DFT results

Task: estimate the r2SCAN result for orthorhombic Pd-Cu-Bi compound Pd6Cu5Bi (space group Cmmm, no. 65).
Answer: density of states at the Fermi level with spin-orbit coupling 0.31 per eV per atom

Q: What does PBEsol+DMFT give for orthorhombic CaCu3O4 (calcium copper oxide) (space group Cmmm, no. 65) (-1.5% [010] uniaxial strain)?
A: The largest persistent d-electron local moment in the paramagnet is 0.466 μB, the maximum short-time (τ = 0) d-shell moment is 0.910 μB and the quasiparticle mass enhancement is 3.583.

Task: estimate the r²SCAN with spin–orbit coupling result for monoclinic Y2NBr3 (space group C2/m, no. 12).
Answer: spin-splitting energy ΔE (VB) 0.00 meV, valence-band spin-splitting coefficient α 0.00 eV Å, spin splitting of the conduction band 0.00 meV and linear spin-splitting coefficient of the conduction band 0.00 eV Å

Task: estimate the r²SCAN+rVV10 result for monoclinic SnI2O6F2 (space group P21, no. 4) (temp. 300 K).
Answer: wavenumber below which vibrational modes carry 50% of the heat current 43 1/cm and wavenumber below which vibrational modes carry 90% of the heat current 174 1/cm